* Hf1 Se2 Ta1 Te4 Zr1 in Cm, No. 8: r2SCAN+D3(BJ) unit-cell volume (Z = 2) 501.2 Å³
* bismuth nickel scandium oxide (BiNiSc₂O₆) in R3, No. 146: r2SCAN+U unit-cell volume (hexagonal axes, 30 atoms) 365.4 Å³
* TiPd4 in I4/m: MACE-MPA-0 (machine-learned potential) unit-cell volume (10 atoms) 152.9 Å³, volume per atom 15.29 Å³
* BaH3BO4 in R3: r2SCAN+rVV10 unit-cell volume (hexagonal axes, 27 atoms) 276.8 Å³, volume per atom 10.25 Å³
* CoNi₅ intermetallic in P6̄2m, No. 189: HSE03 unit-cell volume 66.64 Å³, number of atoms in the cell 6
* calcium niobium oxide (CaNb₄O₈) in Cm, No. 8: r2SCAN+rVV10 unit-cell volume 951.6 Å³, number of atoms in the cell 78
* Rb1 S3 Sb1 in P2₁, No. 4: r2SCAN+rVV10 unit-cell volume (Z = 2) 293.3 Å³
* La1 N1 S2 Sc2 in P3̄m1, No. 164: DFT-r2SCAN unit-cell volume 104.9 Å³, number of atoms in the cell 6
* Al1 Ca1 Li1 Sb1 Se2 Sr1 in R3̄m, No. 166: DFT-r2SCAN unit-cell volume (hexagonal axes) 1114 Å³, number of atoms in the cell 42
* zirconium triselenide in P2₁/m, No. 11: optB86b-vdW unit-cell volume 190.6 Å³, number of formula units Z 2
* chalcopyrite silver aluminium diselenide: WC unit-cell volume (Z = 4) 385.8 Å³, volume per atom 24.11 Å³
* barium zirconium tin oxide (Ba₂ZrSnO₆) in P4/mmm, No. 123: DFT-PBE unit-cell volume 148.8 Å³, number of atoms in the cell 10